At the r2SCAN with HSE06 band edges level, an O self-interstitial (Oᵢ) in Cs₃LiTi₇O₁₆ (space group P1, #1) shows an E(+2/+1) - E_VBM of 0.79 eV, an E_CBM - E(+2/+1) of 3.77 eV, an E(+1/0) - E_VBM of 1.49 eV, a donor ionization energy (+1/0) of 3.07 eV, an E(0/−2) - E_VBM of 2.38 eV and an E_CBM - E(0/−2) of 2.18 eV.

At the HSE06 level, Hf on Si's site in amorphous HfSiO4 (mean over sites) (remark: this method failed its lab check; a learned potential made the glass) shows an E(+1/0) - E_VBM of 0.69 eV and a donor ionization energy (+1/0) of 5.25 eV.

According to PBE0, Ga on Al's site next to Sc on Al's site in wurtzite AlN (space group P63mc) (remark: at or just beyond a band edge in HSE06) has an acceptor ionization energy (0/−1) of 6.11 eV and an E_CBM - E(0/−1) of 0.21 eV.

According to r2SCAN with HSE06 band edges, O vacancy in cubic BaZrO3 (space group Pm-3m) (remark: further charges may be stable) has an E(+2/+1) - E_VBM of 3.37 eV, an E_CBM - E(+2/+1) of 1.32 eV, an E(+1/0) - E_VBM of 4.27 eV and a donor ionization energy (+1/0) of 0.42 eV.

At the r2SCAN with HSE06 band edges level, a Mn atom occupying an Y lattice site in monoclinic Ba2Y2O5 (space group C2/m) (remark: further charges may be stable) shows an E(+1/0) - E_VBM of 1.77 eV, a donor ionization energy (+1/0) of 2.58 eV, an acceptor ionization energy (0/−1) of 2.44 eV and an E_CBM - E(0/−1) of 1.91 eV.

At the r2SCAN with HSE06 band edges level, substitutional S on the O site (S_O) in mazorite (Ba₃(PO₄)₂) (Wyckoff position 6c at (0, 0, 0.33)) shows an E(+2/0) - E_VBM of 1.40 eV, an E_CBM - E(+2/0) of 5.60 eV, an E(0/−2) - E_VBM of 6.13 eV and an E_CBM - E(0/−2) of 0.87 eV.

According to r2SCAN with HSE06 band edges, substitutional Cl on the O site (Cl_O) in MgGa₄O₇ (space group C2/c, #15) (8f site, fractional coordinates 0.1, 0.24, 0.61) has an E(+1/−1) - E_VBM of 4.12 eV and an E_CBM - E(+1/−1) of 0.38 eV.

At the HSE06 level, substitutional K on the Ba site (K_Ba) in BaZrN₂ (space group P4/nmm, #129) shows an acceptor ionization energy (0/−1) of 0.01 eV and an E_CBM - E(0/−1) of 2.06 eV.